{"compound": "BaCa3Te4 (barium calcium telluride)", "space_group": "Cmmm, orthorhombic", "method": "SevenNet-l3i5+D3(BJ) (machine-learned potential)", "unit-cell volume [Å³]": 545.4, "number of formula units Z": 2}
{"compound": "Ga3AlN3Sb", "space_group": "Cm, monoclinic", "method": "HSE12s+SOC", "cell volume V [Å³]": 229.3, "number of formula units Z": 2}
{"compound": "Cs2LiFeC6N6", "space_group": "Fm-3m, cubic", "method": "MS1", "cell volume V [Å³]": 1186, "number of atoms in the cell": 64}
{"compound": "Li5Ni3O8 (lithium nickel oxide)", "space_group": "P-1, triclinic", "method": "r²SCAN", "unit cell volume (Z = 2) [Å³]": 252.8}
{"compound": "Na2HI", "space_group": "P4/mmm, tetragonal", "method": "LDA", "volume of the unit cell [Å³]": 102.5, "number of formula units Z": 1}
{"compound": "Pt-Ag-Ti-Cu compound Pt4AgTiCu4", "space_group": "Pmmm, orthorhombic", "method": "r²SCAN", "unit cell volume [Å³]": 140.0, "number of atoms in the cell": 10}
{"compound": "La2Ge2Te", "space_group": "R-3m", "method": "HSEsol+SOC", "unit cell volume (hexagonal axes, 15 atoms) [Å³]": 406.5}
{"compound": "NiPdTaTe3 (nickel palladium tantalum telluride)", "space_group": "P2_1/m, monoclinic", "method": "r2SCAN+rVV10", "unit-cell volume [Å³]": 286.0, "number of formula units Z": 2}
{"compound": "La2MoO6 (lanthanum molybdenum oxide)", "space_group": "I4_1/acd, tetragonal", "method": "r²SCAN", "volume of the conventional unit cell [Å³]": 1080, "number of atoms in the cell": 72}
{"compound": "Zr3Ta3Al2", "space_group": "R32", "method": "BEEF-vdW", "unit cell volume (hexagonal axes) [Å³]": 464.2, "number of formula units Z": 3}
{"compound": "Zn2CdSe3 (zinc cadmium selenide)", "space_group": "Cmc2_1, orthorhombic", "method": "r²SCAN", "unit cell volume [Å³]": 592.0, "number of atoms in the cell": 24}
{"compound": "Ta-Nb-Co-Ga compound TaNbCo3Ga", "space_group": "P-6m2, hexagonal", "method": "MACE-MPA-0 (machine-learned potential)", "conventional cell volume (12 atoms) [Å³]": 158.2}